Calculated properties

At the GGA-PBEsol level, triclinic VSb$_{3}$O$_{7}$ (space group P$\bar{1}$, triclinic) shows a ΔE$_{f}$ of -1.67 eV per atom.